Simulation summary

| Crystal | Symmetry | Method | Real permittivity ε′ at 633 nm | Imaginary part of the dielectric function at 633 nm |
|---|---|---|---|---|
| Y4Pd6Pt7 | Im-3m, cubic | DFT (r2SCAN) | 0.78 | 29 |
| Y5CSe4 | I4/m, tetragonal | DFT (r2SCAN) | 1.1 | 2.5 |
| LaMgPd2Ga | I-4m2, tetragonal | DFT (r2SCAN) | -8.5 | 11 |
| NbCo8 | I4/mmm | DFT (r2SCAN) | 0.00 | 30 |
| YIr2GaB | Cmcm | DFT (r2SCAN) | 1.2 | 17 |
| Pt3ZnSi5 | C2/c, monoclinic | DFT (r2SCAN) | -3.5 | 10 |
| Mn3GaC2 | P63/mmc | DFT (r2SCAN) | 7.5 | 26 |
| Pd5Cu2Au4 | C2/m, monoclinic | DFT (r2SCAN) | -9.3 | 17 |
| NdNiGe2 | Cmcm, orthorhombic | DFT (r2SCAN) | 2.3 | 17 |
| ordered ScZrSb0.5As0.5 | I4mm, tetragonal | DFT (r2SCAN) | 0.99 | 16 |
| Ba2Cu5Zn12 | R-3m, rhombohedral | DFT (r2SCAN) | -12 | 22 |
| La2Ir2In | Immm, orthorhombic | DFT (r2SCAN) | 2.3 | 15 |
| MgZr3Tc2 | P4/mmm, tetragonal | DFT (r2SCAN) | 9.1 | 26 |
| BaSn6Bi2 | C2/m, monoclinic | r2SCAN+rVV10 | -7.1 | 33 |
| PtCuZn | Imm2, orthorhombic | DFT (r2SCAN) | -6.6 | 17 |
| Y2Au5Zn5 | Pmmm | DFT (r2SCAN) | -9.3 | 9.5 |
| BaAu10Al2 | Fmmm, orthorhombic | DFT (r2SCAN) | -15 | 22 |
| Y3Ir2Pd | Cmmm, orthorhombic | DFT (r2SCAN) | -6.8 | 11 |
| SrMg2InGa | I4mm, tetragonal | DFT (r2SCAN) | -12 | 23 |
| HoCu2In | Fm-3m, cubic | DFT (r2SCAN) | 1.7 | 16 |
| Nb3MoRu | Cmcm, orthorhombic | DFT (r2SCAN) | 2.4 | 40 |
| ordered K0.5Na1.5ZnGe | Pm, monoclinic | DFT (r2SCAN) | 17 | 16 |
| ordered Mg0.5Zn2.5Pd2 | P4/mmm, tetragonal | DFT (r2SCAN) | -14 | 12 |
| Ti5Ir6Cu | Immm, orthorhombic | DFT (r2SCAN) | 14 | 30 |
| Ca2Ni2Ge3 | Cmcm, orthorhombic | DFT (r2SCAN) | 2.9 | 12 |
| Ag6CuSe4 | I-42m, tetragonal | DFT (r2SCAN) | 8.5 | 4.6 |
| Zr2RuPd | P4/mmm | DFT (r2SCAN) | -1.3 | 18 |
| La3GaSi | P2_1/m, monoclinic | DFT (r2SCAN) | -2.3 | 19 |
| LaMgPd4Al2 | R-3m | DFT (r2SCAN) | -11 | 9.3 |
| Sr4Ir3C5 | C2/m, monoclinic | DFT (r2SCAN) | 4.3 | 6.8 |
| Y4MgS5 | I4/m, tetragonal | DFT (r2SCAN) | -5.8 | 3.7 |
| Ti2Pt4Zn3 | C2/m, monoclinic | DFT (r2SCAN) | 5.6 | 25 |